Calculated properties

Tl₂HgGeSe₄ (I4̄2m) by r2SCAN+rVV10 → m_e* (DOS) 0.65 m₀, effective conduction band density of states (300 K) 1.3e+19 cm⁻³, splitting between the lowest and second-lowest conduction bands 0.83 eV, hole effective mass m_p* 0.62 m₀, density of states effective mass of holes 0.77 m₀, N_v at 300 K 1.7e+19 cm⁻³
(H3O)4(SO4)2·9H2O (Cm) by r2SCAN+rVV10 → m_e* (DOS) 0.54 m₀, effective conduction band density of states (300 K) 1e+19 cm⁻³, splitting between the lowest and second-lowest conduction bands 0.80 eV, hole effective mass m_p* 23 m₀, density of states effective mass of holes 17 m₀, N_v at 300 K 1.8e+21 cm⁻³
Al2AsSe4 (P4/nnc) by r2SCAN+rVV10 → m_e* (DOS) 1.5 m₀, effective conduction band density of states (300 K) 4.5e+19 cm⁻³, splitting between the lowest and second-lowest conduction bands 0.03 eV, hole effective mass m_p* 1.6 m₀, density of states effective mass of holes 3.6 m₀, N_v at 300 K 1.7e+20 cm⁻³
NASICON-type CaHf₄(PO₄)₆ by r²SCAN → m_e* (DOS) 7.5 m₀, effective conduction band density of states (300 K) 5.2e+20 cm⁻³, splitting between the lowest and second-lowest conduction bands 0.19 eV, hole effective mass m_p* 12 m₀, density of states effective mass of holes 9.9 m₀, N_v at 300 K 7.8e+20 cm⁻³
AgGeF₆ (C2/m) by r2SCAN+rVV10 → m_e* (DOS) 7.6 m₀, effective conduction band density of states (300 K) 5.2e+20 cm⁻³, E(next same-spin CB) − E(lowest CB) 4.21 eV, hole effective mass m_p* 2.8 m₀, density of states effective mass of holes 5.4 m₀, N_v at 300 K 3.2e+20 cm⁻³
In₃AsSe₃ (Pmn2₁) by r2SCAN+rVV10 → m_e* (DOS) 0.11 m₀, effective conduction band density of states (300 K) 9.2e+17 cm⁻³, splitting between the lowest and second-lowest conduction bands 1.09 eV, hole effective mass m_p* 0.97 m₀, density of states effective mass of holes 1.9 m₀, N_v at 300 K 6.3e+19 cm⁻³
CaTeO₄ (calcium tellurate) (P2₁/c) by r²SCAN → m_e* (DOS) 0.51 m₀, effective conduction band density of states (300 K) 9.2e+18 cm⁻³, splitting between the lowest and second-lowest conduction bands 2.69 eV, hole effective mass m_p* 1.8 m₀, density of states effective mass of holes 2.2 m₀, N_v at 300 K 8.2e+19 cm⁻³
SrNdCuSe₃ (Cmcm) by r2SCAN+rVV10 → m_e* (DOS) 0.74 m₀, effective conduction band density of states (300 K) 1.6e+19 cm⁻³, splitting between the lowest and second-lowest conduction bands 0.34 eV, hole effective mass m_p* 0.96 m₀, density of states effective mass of holes 1.3 m₀, N_v at 300 K 3.9e+19 cm⁻³
Gd(SeO₄)Cl (C2/m) by r²SCAN → m_e* (DOS) 3.9 m₀, effective conduction band density of states (300 K) 1.9e+20 cm⁻³, E(next same-spin CB) − E(lowest CB) 0.14 eV, energy offset to the CBM of the other spin channel 0.14 eV, hole effective mass m_p* 1.6 m₀, density of states effective mass of holes 5.5 m₀
RbLaTe₄ (P4/nbm) by r2SCAN+rVV10 → m_e* (DOS) 2.5 m₀, effective conduction band density of states (300 K) 1e+20 cm⁻³, splitting between the lowest and second-lowest conduction bands 0.12 eV, hole effective mass m_p* 0.50 m₀, density of states effective mass of holes 1.0 m₀, N_v at 300 K 2.6e+19 cm⁻³
Cr₂S₃ (chromium sesquisulfide) (R3̄m) by r2SCAN+rVV10 → m_e* (DOS) 6.2 m₀, effective conduction band density of states (300 K) 3.9e+20 cm⁻³, E(next same-spin CB) − E(lowest CB) 0.00 eV, hole effective mass m_p* 1.9 m₀, density of states effective mass of holes 5.3 m₀, N_v at 300 K 3.1e+20 cm⁻³
Li3Ag(NO3)4 (R32) by r²SCAN → m_e* (DOS) 3.3 m₀, effective conduction band density of states (300 K) 1.5e+20 cm⁻³, splitting between the lowest and second-lowest conduction bands 0.63 eV, hole effective mass m_p* 11 m₀, density of states effective mass of holes 13 m₀, N_v at 300 K 1.1e+21 cm⁻³